| Formula | Space group | Theory | Remark | Magnetization M [μB per atom] |
|---|---|---|---|---|
| LiBaCuS2 | I-4m2 | r2SCAN | - | 0.00 |
| Cs3Li2GeAs3 | R32, No. 155 | r²SCAN+rVV10 | - | 0.00 |
| Fe5O8 | C2/m, No. 12 | r2SCAN | - | 0.15 |
| K2GeO3 | Cmc21 | PBEsol | - | 0.00 |
| YRhTe | Pnma, No. 62 | r2SCAN | - | 0.00 |
| RbKSiF6 | P63mc, No. 186 | r2SCAN | - | 0.00 |
| Ba4PtBi2 | I-42d, No. 122 | PBE | - | 0.00 |
| GeO (germanium(II) oxide) | Pnma, No. 62 | vdW-DF3-opt2 | - | 0.00 |
| Pd3Sb | Pmmn, No. 59 | r2SCAN | - | 0.00 |
| Au | Fm-3m | r2SCAN | - | 0.00 |
| BaYb2SiO5 | I4/mcm, No. 140 | r2SCAN | - | 0.00 |
| Ti4Ag9Ga3 | P4/mmm | r²SCAN+rVV10 | the magnetic order is undecided | 0.00 |
| Li2LuScO4 | P2/c, No. 13 | r2SCAN | - | 0.00 |
| Pd2GaSi | P21, No. 4 | r2SCAN | - | 0.00 |
| Rb2FeCrBr6 | P2/m, No. 10 | r²SCAN+U+rVV10 | - | 0.00 |
| KNiCl3 | Imma | r²SCANh | - | 0.00 |